First-principles data

| Crystal | Symmetry | Theory | Field gradient Vzz (Mn) [×10²¹ V/m²] | Field gradient's asymmetry (Mn) | Quadrupole coupling size (Mn) [MHz] | Highest NQR line (Mn) [MHz] | Field gradient's asymmetry (C) |
|---|---|---|---|---|---|---|---|
| HgMn(SCN)4 | I-4 | r2SCAN | 1.96 | 0.00 | 15.6 | 4.68 | 0.01 |